* Ca3BN3 [No. 123]: Boltzmann equation in the hybrid HSE06 relative coherence contribution to the lattice thermal conductivity at 300 K (BTE, HSE06) 2.55 %, lattice thermal conductivity anisotropy ratio κ_max/κ_min at 300 K (BTE, HSE06) 2.86, lowest principal lattice thermal conductivity (LTC) at 300 K from an HSE06 phonon BTE calculation 4.16 W/m-K, mode-averaged relative phonon linewidth ⟨Γ/ω⟩ (HSE06 + BTE, 300 K) 1.83 %, HSE06 lattice thermal conductivity κ_lat at 300 K, averaged over x, y and z 9.31 W/m-K